| Crystal | Space group | System | Functional | Remark | Result |
|---|---|---|---|---|---|
| Sr2ScGaO5 | Ima2 | Ni on Sc's site | r2SCAN with HSE06 band edges | - | zero-phonon line for electron capture in charge state 0 2.41 eV; E_rel (e⁻ capture at q = 0) 1.08 eV; avg. phonon energy (e⁻ capture at q = 0) 74 meV; lower bound on the Huang–Rhys factor S for electron capture in charge state 0 14.6; configuration-coordinate crossing-point barrier for electron capture by the 0 charge state 0.42 eV; vertical emission energy for radiative electron capture by the 0 state 1.34 eV |
| Au2SrGeSe4 | I222, #23 | - | HSE | - | calculated direct band gap 1.14 eV; calculated energy gap including spin-orbit interaction 1.11 eV; calculated direct gap E_g,dir with spin-orbit coupling included 1.11 eV |
| ZrB2 contact on BeTe (001) | - | - | r2SCAN with HSE06 band edges | this method failed a lab check: a barrier's change between two contacts on one III–V crystal; this method failed a lab check: a barrier's change between two nitrides or other such compounds on Si or Ge | n-type barrier height 0.90 eV; p-type barrier height 1.51 eV |
| In6P4AsSb | P3m1 | -1% biaxial strain in the (0001) plane | r²SCAN | - | strain energy 2.331 meV atom⁻¹; average in-plane stress (tensile positive) -1.338 GPa |
| VTlHCl6 | P1, #1 | - | r2SCAN+U+rVV10 | - | conduction-band effective mass 10.00 m₀ |
| In6Cs8Si7O26 | P1, #1 | - | r2SCANh | - | calculated direct band gap 2.97 eV; calculated density 4.95 g/cm³; energy relative to competing phases 84 meV atom⁻¹ |
| Sc4C2SbS | P-6m2, #187 | - | r²SCAN | - | unscreened plasma frequency 3.36 eV; root-mean-square Fermi velocity 6.94 ×10⁵ m/s; ρ·λ 35.7 ×10⁻¹⁶ Ω m²; lowest Drude plasma frequency 0.75 eV; largest principal value of ω_p 4.08 eV; ρ × λ (best axis) 24.9 ×10⁻¹⁶ Ω m² |
| ordered Ga0.25Al0.75N | Pmn21, #31 | - | r²SCAN | - | √⟨u_a²⟩ of N at 298 K 0.058 Å; RMS atomic displacement (N, b axis, 298 K) 0.059 Å; u_rms,∥c(N, 298 K) 0.060 Å |
| iron(II) pyrophosphate (Fe2P2O7) | P-1, #2 | (010) slab, terminated by 2 O over Fe | r2SCAN+U | - | energy of occupied surface states above the valence band maximum 0.11 eV; lowest empty surface level below the bottom of the conduction band 0.66 eV; scalar surface stress ½ Tr f (positive if tensile) 3.1 N/m |
| CrKS2O8 | P-3, #147 | - | r²SCAN | - | highest spin magnetic moment among all atomic sites 2.843 μB |
| InRu2Ta | P4/mmm, #123 | - | r2SCAN+SOC | - | cell volume per atom 16 Å³/atom |
| KNaGa2BiSb7 | Pmn21 | temperature: 300, mass of: Bi, mass: 121.8 | Boltzmann equation in PET-MAD, on a structure that the potential relaxed and DFT didn't, with Bi's mass set to 121.8 | - | average κ_L at 300 K (MLIP, BTE, one element's mass modified) 0.57 W/m-K; maximum directional κ_lat at T = 300 K from the phonon BTE with an ML potential and an artificial mass for one element 1.12 W/m-K; lattice thermal conductivity along the least conductive direction at 300 K (BTE, machine-learned potential, atomic mass of one element changed) 0.28 W/m-K; MLIP-BTE phonon thermal conductivity anisotropy factor (highest/lowest direction) at 300 K with one element's atomic mass modified 4.06; directionally averaged lattice thermal conductivity of the isotopically pure crystal at 300 K from the Boltzmann transport equation using a machine-learned interatomic potential, with a modified mass for one element 0.57 W/m-K; MLIP-BTE average phonon linewidth normalized by frequency at 300 K with mass substitution on one element 4.00 % |
| Zn4HfMg | P6/mmm, #191 | (10-12) slab, terminated by Zn over Zn and MgHf | r²SCAN | - | work function 4.2 eV |
| HfZr2Se3Te3 | Cm | - | r2SCAN+rVV10 | - | ΔE_f -1.3 eV atom⁻¹ |
| vanadium monosulfide (VS) | P-6m2, #187 | - | PET-OMAD-S (machine-learned potential) | - | Hill shear modulus 119.9 GPa; Young's modulus (Voigt–Reuss–Hill average) 292.4 GPa; elastic stiffness constant C11 289.0 GPa; elastic stiffness constant C12 97.53 GPa; elastic stiffness constant C13 97.25 GPa; elastic stiffness constant C33 420.2 GPa |
| CuIr2Ge | Fm-3m, #225 | - | r²SCAN | - | bulk modulus 263 GPa |